zinc-blende ZnS (F-43m) | mBJ | calculated band gap 3.81 eV; vs experiment: band gap 3.68 eV (zincblende, 300 K)
TiNiPt2 (P4/mmm) | r2SCAN meta-GGA | energy of formation -0.82 eV/atom
YAg2Cd (Fm-3m), on the lattice of MgAg2Cd | DFT-LDA | density of states within about 0.2 eV of the Fermi level 0.583 states/eV per atom | mean Fermi velocity 5.414 10⁵ m/s
Rb4ZnO3 (P-1) | r²SCAN+rVV10 | calculated Kane energy of the transition across the least direct gap 0.47 eV
Cu2GaAlO4 (P-3m1), neutral vacancy on the Cu sublattice, -1.2% biaxial strain in the (0001) plane, 32-atom supercell | PBE+D3 (remark: doubtful) | net spin moment of the cell 0.004 μB | largest spin moment on one atom 0.001 μB
SnF3 (R-3) | r2SCAN meta-GGA | static permittivity 11.7
WSb2O6 (P21/c) | DFT (PBE) | density 6.87 g/cm³ | energy above competing phases 106 meV/atom | cohesive energy 5.20 eV/atom | states at Fermi level 0.04 per eV per atom; vs experiment: WSb2O6 (tungstibite, P21212): density 6.9 g/cm³ (single crystal)
Na2PdH2 (I4/mmm) | r2SCAN meta-GGA | density 3.64 g/cm³ | energy above competing phases -37 meV/atom | cohesive energy 2.51 eV/atom | states at Fermi level 0.07 per eV per atom
Ta3BeB8 (Fmm2) | r2SCAN meta-GGA | calculated band gap 0.00 eV
half-Heusler TiPdSn | GW (G0W0@PBE) | calculated smallest direct gap 1.548 eV
ThIrZn (Pnma) | r2SCAN meta-GGA | density 13.34 g/cm³ | energy above competing phases -38 meV/atom | cohesive energy 5.64 eV/atom | states at Fermi level 0.51 per eV per atom
ScAu2 (I4/mmm) | r2SCAN meta-GGA | volume 18.3 Å³/atom